Co(NO3)2·2H2O (space group P21/c, No. 14) by r2SCAN+U+rVV10 -> bulk modulus B0 29 GPa
copper (space group Im-3m, No. 229) by AM05 -> mean density of states in a window of roughly ±0.2 eV centred on EF 0.308 states/eV per atom, ⟨vF⟩ 10.76 10⁵ m/s, C11 165.7 GPa, C12 174.7 GPa, C44 124.3 GPa
C10H6Cl2N2S2 (space group P-1, No. 2), 1 GPa by LDA (remark: doubtful) -> direction-averaged hole mass mh (harmonic mean) 6.438 m_e
C14H32MgN10O16 (space group P-1, No. 2) by r2SCAN+rVV10 -> number of electrons in occupied 2p states per C atom 2.3, centre of gravity of the occupied C 2p states with respect to the top of the valence band -6.35 eV, number of electrons in occupied 2p states per O atom 4.9, centre of gravity of the occupied O 2p states with respect to the top of the valence band -4.07 eV, number of electrons in occupied 2p states per N atom 3.4, centre of gravity of the occupied N 2p states with respect to the top of the valence band -5.32 eV
Ta3Si5C8 (space group P3m1, No. 156) by PBEsol -> bulk modulus B0 212 GPa
SrZn6Ga4 (space group P-6m2, No. 187) by r2SCAN -> nearest-neighbour bond length d(Zn–Ga) 2.57 angstrom, nearest-neighbour bond length d(Sr–Ga) 3.31 angstrom
P6/mmm ThNi2(10-10) on Pa-3 PdAs2(111) by r2SCAN+rVV10 -> ideal work of separation (W_sep) 3.68 J/m2, shortest interatomic distance across the interface 2.27 angstrom, contact potential difference Φ(ThNi2) − Φ(PdAs2) -0.32 eV
TiHg2Cd (space group P4/mmm) by r2SCAN -> orbital-resolved DOS at EF for Ti 3d (eV⁻¹ per Ti atom) 1.48, orbital-resolved DOS at EF for Hg 5d (eV⁻¹ per Hg atom) 0.020, orbital-resolved DOS at EF for Cd 4d (eV⁻¹ per Cd atom) 0.010